Calculated properties

Formula  Space group  System  Functional  Remark  Result
Sn(PF<sub>6</sub>)F  P1  Cl-on-F substitution, Wyckoff 1a (0.54, 0.92, 0.87), at the chemical potential limit that most favors the defect  r2SCAN+rVV10 with HSE06 band edges  -  ΔE<sub>f</sub>(q = +2) with the Fermi energy at the VBM -2.41 eV; ΔE<sub>f</sub>(q = +1) with the Fermi energy at the VBM -1.39 eV; ΔE<sub>f</sub>(q = 0) with the Fermi energy at the VBM 0.52 eV
magnesium metagermanate ilmenite  -  vacancy on the O sublattice, at the allowed chemical potentials that minimize its formation energy  r2SCAN with HSE06 band edges  -  ΔE<sub>f</sub>(q = +2) with the Fermi energy at the VBM -3.77 eV; ΔE<sub>f</sub>(q = +1) with the Fermi energy at the VBM -0.64 eV; ΔE<sub>f</sub>(q = 0) with the Fermi energy at the VBM 2.65 eV; ΔE<sub>f</sub>(q = -1) with the Fermi energy at the VBM 8.36 eV; ΔE<sub>f</sub>(q = -2) with the Fermi energy at the VBM 14.30 eV
Cu<sub>3</sub>NbSe<sub>2</sub>S<sub>2</sub>  Cmm2  N-on-S substitution, at the allowed chemical potentials that minimize its formation energy  r2SCAN with HSE06 band edges  further charges may be stable  ΔE<sub>f</sub>(q = +1) with the Fermi energy at the VBM 2.95 eV; ΔE<sub>f</sub>(q = -1) with the Fermi energy at the VBM 3.62 eV
indium tellurate  P321  Mg-on-In substitution, 3f site at (0.71, 0, 0.5), at the chemical potential limit giving the lowest defect formation energy  r2SCAN with HSE06 band edges  further charges may be stable  ΔE<sub>f</sub>(q = +1) with the Fermi energy at the VBM 2.18 eV; ΔE<sub>f</sub>(q = 0) with the Fermi energy at the VBM 1.57 eV; ΔE<sub>f</sub>(q = -1) with the Fermi energy at the VBM 2.86 eV
Ba<sub>2</sub>Sr<sub>3</sub>As<sub>4</sub>  P2<sub>1</sub>/c  S-on-As substitution, 4e site, x = 0.4, y = 0.53, z = 0.68, in the growth limit that most favours the defect  r2SCAN+rVV10 with HSE06 band edges  further charges may be stable  ΔE<sub>f</sub>(q = +1) with the Fermi energy at the VBM -0.29 eV
BaMg<sub>3</sub>TiN<sub>4</sub>  Cm  Al-on-Ti substitution, at the allowed chemical potentials that minimize its formation energy  r2SCAN with HSE06 band edges  further charges may be stable  ΔE<sub>f</sub>(q = 0) with the Fermi energy at the VBM 1.39 eV; ΔE<sub>f</sub>(q = -1) with the Fermi energy at the VBM 1.85 eV
CuGeAsS  R3m  As-on-S antisite defect, at the allowed chemical potentials that minimize its formation energy  r2SCAN with HSE06 band edges  -  ΔE<sub>f</sub>(q = 0) with the Fermi energy at the VBM 0.88 eV; ΔE<sub>f</sub>(q = -1) with the Fermi energy at the VBM 1.01 eV
HgCd2Te2Se  Cmc21  interstitial H, in the growth that favours it most  r2SCAN+rVV10 with HSE06 band edges  -  ΔE<sub>f</sub>(q = +1) with the Fermi energy at the VBM 0.78 eV; ΔE<sub>f</sub>(q = 0) with the Fermi energy at the VBM 1.79 eV; ΔE<sub>f</sub>(q = -1) with the Fermi energy at the VBM 2.98 eV